compound & space group & system & functional & remark & intragrain lattice thermal conductivity along a for a grain size of 100 nm [W/m-K] & κL ∥ b (within one 100 nm grain) [W/m-K] & c-axis lattice thermal conductivity of a single 100 nm grain [W/m-K] \\
\hline
MnGa2SeS3 & P1 & at 600 K & r2SCAN & - & 2.2 & 2.3 & 3.0 \\
LiInMo3O8 & P3m1 & at 300 K & r²SCAN+U & - & 10 & 10 & 5.1 \\
rhombohedral AsP & #166 & 600 K & r²SCAN+rVV10 & metallic, and in good metals electrons carry most of the heat; the lattice part leaves out scattering by electrons, so may be too high & 9.5 & 9.5 & 0.38 \\
orthorhombic MnOF & #74 & 300 K & r²SCAN+U & - & 14 & 3.4 & 5.1 \\
double perovskite Sr2NdTaO6 & - & 300 K & r2SCAN & - & 1.9 & 1.9 & 1.8 \\
rhombohedral Cr4SnSe8 & #166 & 300 K & r2SCAN & metallic, and in good metals electrons carry most of the heat; the lattice part leaves out scattering by electrons, so may be too high & 2.2 & 2.2 & 0.64 \\
MgBr2 & P-3m1 & at 300 K & r²SCAN+rVV10 & - & 4.9 & 4.9 & 0.63 \\
Na8UO6 & R-3 & at 300 K & r²SCAN+rVV10 & - & 3.7 & 3.7 & 0.82 \\